Simulation summary

At the r²SCAN with HSE06 band edges level, a missing O atom (v_{O}) in trigonal InSiO3 (space group P-31m, #162) shows a ZPL position for hole capture by a center of charge +1 of 2.32 eV, a relaxation energy for hole capture in charge state +1 of 1.30 eV, a mean phonon energy Eph for capture of a hole by the +1 charge state of 44 meV, a classical barrier for nonradiative hole capture in charge state +1 of 0.20 eV, an emission peak energy for radiative hole capture in charge state +1 of 1.02 eV and an emission FWHM at 300 K for hole capture in charge state +1 of 0.68 eV.
At the r²SCAN with HSE06 band edges level, O-site N (N_{O}) in rock salt CaO shows a zero-phonon line energy E_ZPL for capture of an electron by the defect with charge 0 of 2.86 eV, a reorganization energy for electron capture by the q = 0 defect of 0.83 eV, a mean phonon energy of the q → q − 1 electron-capture transition with q = 0 of 54 meV, a lower-bound estimate of the Huang–Rhys parameter S for electron trapping in charge state 0 of 15.3 and a PL peak position for radiative electron capture by the 0 charge state of 2.02 eV.
According to r²SCAN+rVV10 with HSE06 band edges, interstitial N in hexagonal antiperovskite Ba3SbN (space group P63/mmc) has a ZPL position for hole capture by a center of charge -1 of 0.83 eV, a relaxation energy for hole capture in charge state -1 of 0.38 eV, a mean phonon energy Eph for capture of a hole by the -1 charge state of 83 meV, a classical barrier for nonradiative hole capture in charge state -1 of 0.13 eV, an emission peak energy for radiative hole capture in charge state -1 of 0.45 eV and an emission FWHM at 300 K for hole capture in charge state -1 of 0.43 eV.
At the DD-RSH-CAM level, a missing O atom (v_{O}) in rhombohedral ordered Ga0.25Al1.75O3 (space group R-3, #148) (Wyck. 18f, x/a = 0.0, y/b = 0.16, z/c = 0.25) (remark: further charges may be stable) shows a ZPL position for hole capture by a center of charge +1 of 4.78 eV, a relaxation energy for hole capture in charge state +1 of 1.57 eV, a mean phonon energy Eph for capture of a hole by the +1 charge state of 72 meV, a HR factor S, lower limit (h⁺ capture, charge state +1) of 22.0, a classical barrier for nonradiative hole capture in charge state +1 of 1.64 eV and an emission peak energy for radiative hole capture in charge state +1 of 3.21 eV.
According to r²SCAN with HSE06 band edges, Al on Ge's site in Li4GeO4 (space group Cmcm) (remark: further charges may be stable) has a zero-phonon line energy E_ZPL for capture of an electron by the defect with charge 0 of 3.82 eV, a reorganization energy for electron capture by the q = 0 defect of 1.23 eV, a mean phonon energy of the q → q − 1 electron-capture transition with q = 0 of 74 meV, a lower-bound estimate of the Huang–Rhys parameter S for electron trapping in charge state 0 of 16.6, a classical barrier for nonradiative electron capture in the 0 charge state of 1.37 eV and a PL peak position for radiative electron capture by the 0 charge state of 2.59 eV.
According to r²SCAN+rVV10 with HSE06 band edges, S vacancy in DyPSe3S (space group P-1) (remark: further charges may be stable) has a zero-phonon line energy E_ZPL for capture of an electron by the defect with charge +1 of 1.38 eV, a reorganization energy for electron capture by the q = +1 defect of 0.46 eV, a PL peak position for radiative electron capture by the +1 charge state of 0.92 eV and a PL FWHM (300 K, electron capture, initial charge +1) of 0.39 eV.
At the r²SCAN with HSE06 band edges level, the Li self-interstitial (Li_{i}) in monoclinic Li2HfO3 (space group C2/c, #15) (remark: further charges may be stable) shows a ZPL position for hole capture by a center of charge 0 of 5.48 eV, a relaxation energy for hole capture in charge state 0 of 1.36 eV, a mean phonon energy Eph for capture of a hole by the 0 charge state of 63 meV, a HR factor S, lower limit (h⁺ capture, charge state 0) of 21.6, a classical barrier for nonradiative hole capture in charge state 0 of 3.13 eV and an emission peak energy for radiative hole capture in charge state 0 of 4.12 eV.
According to r²SCAN with HSE06 band edges, Zn-site Ce (Ce_{Zn}) in hexagonal ZnWN2 (space group P63/mmc, #194) (remark: further charges may be stable) has a zero-phonon line energy E_ZPL for capture of an electron by the defect with charge +2 of 0.55 eV, a reorganization energy for electron capture by the q = +2 defect of 0.13 eV, a PL peak position for radiative electron capture by the +2 charge state of 0.42 eV and a PL FWHM (300 K, electron capture, initial charge +2) of 0.20 eV.
At the r²SCAN+rVV10 with HSE06 band edges level, Br-site S (S_{Br}) in monoclinic Rb2(OH)Br (space group P21/m, #11) shows a zero-phonon line energy E_ZPL for capture of an electron by the defect with charge 0 of 2.66 eV, a reorganization energy for electron capture by the q = 0 defect of 0.71 eV, a mean phonon energy of the q → q − 1 electron-capture transition with q = 0 of 44 meV, a classical barrier for nonradiative electron capture in the 0 charge state of 1.34 eV, a PL peak position for radiative electron capture by the 0 charge state of 1.95 eV and a PL FWHM (300 K, electron capture, initial charge 0) of 0.50 eV.
According to r²SCAN with HSE06 band edges, As-site Mo (Mo_{As}) in tetragonal NbO(AsO4) (space group P4/n, #85) (remark: further charges may be stable) has a ZPL position for hole capture by a center of charge 0 of 3.94 eV, a relaxation energy for hole capture in charge state 0 of 0.84 eV, a mean phonon energy Eph for capture of a hole by the 0 charge state of 96 meV, a HR factor S, lower limit (h⁺ capture, charge state 0) of 8.8, a classical barrier for nonradiative hole capture in charge state 0 of 2.84 eV and an emission peak energy for radiative hole capture in charge state 0 of 3.09 eV.
At the r²SCAN+rVV10 with HSE06 band edges level, Zn-site Ho (Ho_{Zn}) in wurtzite ZnTe shows a ZPL position for hole capture by a center of charge -3 of 2.10 eV, a relaxation energy for hole capture in charge state -3 of 0.43 eV, a mean phonon energy Eph for capture of a hole by the -3 charge state of 14 meV, a HR factor S, lower limit (h⁺ capture, charge state -3) of 31.9, a classical barrier for nonradiative hole capture in charge state -3 of 1.61 eV and an emission peak energy for radiative hole capture in charge state -3 of 1.66 eV.
At the r²SCAN with HSE06 band edges level, F-site O (O_{F}) in tetragonal ZnF2 (remark: further charges may be stable) shows a ZPL position for hole capture by a center of charge -1 of 3.26 eV, a relaxation energy for hole capture in charge state -1 of 1.34 eV, a mean phonon energy Eph for capture of a hole by the -1 charge state of 40 meV, a HR factor S, lower limit (h⁺ capture, charge state -1) of 33.3, a classical barrier for nonradiative hole capture in charge state -1 of 0.68 eV and an emission peak energy for radiative hole capture in charge state -1 of 1.91 eV.